Calculations on Cs<sub>2</sub>Pb<sub>2</sub>Se<sub>3</sub> (#15) with r2SCAN+rVV10 yield an energy above the hull (EAH) of 1 meV per atom, an atomization energy per atom of 3.25 eV/atom, a ρ of 5.98 g/cm^3 and a formation energy per atom including spin-orbit coupling of -0.940 eV/atom. Calculations on C<sub>6</sub>H<sub>14</sub>O<sub>5</sub> (#5) (P = 3 GPa) with rVV10 yield a volume per atom of 6.9 Å³ per atom. Calculations on C2/m NbTe2(20-1) on P4132 Ta3Al2C(110) with r2SCAN+rVV10 yield a work of separation W<sub>sep</sub> of 1.17 J/m2, a shortest nearest-neighbour distance across the interface of 2.59 angstrom and a Φ(NbTe<sub>2</sub>) − Φ(Ta<sub>3</sub>Al<sub>2</sub>C) of 0.63 eV. With r2SCAN+U+rVV10, we obtain for TlScVCl<sub>6</sub> (#163) a d<sub>NN</sub>(Sc–Cl) of 2.49 angstrom, a d<sub>NN</sub>(V–Cl) of 2.49 angstrom and a d<sub>NN</sub>(Tl–Cl) of 3.15 angstrom.